Calculated properties

According to r2SCAN meta-GGA, AuSi (Cmcm, orthorhombic) has a volume of 22.0 Å³ per atom.
According to r2SCAN+rVV10, Cl6CsLiPu (P-31c, trigonal) has an energy of formation of -2.20 eV per atom.
According to r2SCAN+U, CoCr3O12Y4 (P-1, triclinic) (for T = 600 K) has a frequency below which heat is carried (50%) of 81 cm-1 and a frequency below which heat is carried (90%) of 243 cm-1.
According to r2SCAN meta-GGA, a Nb3Cu/a-HfO2 stack (remark: a learned potential made the glass) has a work function of the parted electrode of 3.892 eV and a unrelaxed work of separation of 2.710 J/m².